When Ca$_4$LaPd$_2$ in P2$_1$/m, monoclinic is calculated with DFT (r2SCAN), the states at the Fermi level is 0.84 per eV per atom.
We ran DFT (r2SCAN) on Sr$_2$PbGe$_2$ in Cmmm, orthorhombic and found that its states at the Fermi level is 0.33 per eV per atom.